First-principles data

As$_{2}$Ge$_{3}$Sr$_{16}$Te$_{7}$ in P1, neutral V$_{Te}$, tellurium chemical potential at its upper limit; r2SCAN+rVV10; formation energy E$_{f}$ 4.44 eV
ordered Li$_{2}$Zr$_{0.5}$Ti$_{0.5}$O$_{3}$ in C2; HSE; computed energy gap 5.05 eV
CN$_{2}$Y$_{6}$(20$\bar{1}$) surface in C2/m; r2SCAN+rVV10; E$_{surf}$ 1.08 J/m²
tau-AlMn in P4/mmm; r2SCAN, with independent particles; imaginary part of the film's refractive index at 365 nm 2.68; film RI at 365 nm 2.80
Ge$_{4}$La$_{3}$Pd$_{2}$Pt$_{2}$ in Immm; r²SCAN; imaginary part of the interband dielectric function at 0.5 eV 64; imaginary part of the interband dielectric function at 0.75 eV 36; imaginary part of the interband dielectric function at 1 eV 26; imaginary part of the interband dielectric function at 1.25 eV 21; imaginary part of the interband dielectric function at 1.5 eV 14; imaginary part of the interband dielectric function at 2 eV 9.2
MnFe2 in Cmcm; r²SCAN; principal EFG component V$_{zz}$ at the Mn site -0.59 ×10²¹ V/m²; η$_{Q}$(Mn) 0.57; size of the Mn NMR quadrupolar coupling C$_{Q}$ 4.69 MHz; max. NQR freq. (Mn) 1.33 MHz
BV(112) surface in I4$_{1}$/amd; r²SCAN; WF 4.61 eV
CeCs$_{3}$Pa$_{3}$Se$_{8}$ in R$\bar{3}$m; r2SCAN+rVV10; Ce-projected spin moment magnitude from a calculation with spin-orbit coupling 1.06 μB; Pa-projected spin moment magnitude from a calculation with spin-orbit coupling 1.15 μB; net spin moment with SOC 5.76 μB per formula unit
BaBi$_{2}$In in C2/c; r2SCAN+rVV10; bulk modulus B$_{0}$ 31 GPa
Y8GaTe4S3 in R-3m; r2SCAN+rVV10; minimum Y–S interatomic distance 2.77 Å; minimum Y–Ga interatomic distance 2.80 Å; minimum Y–Te interatomic distance 3.10 Å
Zn$_{4}$Zr$_{3}$ in I4/mmm; r²SCAN; imaginary part of the interband dielectric function at 0.5 eV 64; imaginary part of the interband dielectric function at 0.75 eV 52; imaginary part of the interband dielectric function at 1 eV 39; imaginary part of the interband dielectric function at 1.25 eV 32; imaginary part of the interband dielectric function at 1.5 eV 24; imaginary part of the interband dielectric function at 2 eV 19
Sc5Si3 in P63/mcm, Fe substituting for Si, 1 in 12; GGA-PBEsol; DOS within ~0.4 eV of E$_{F}$ 0.748 states/eV per atom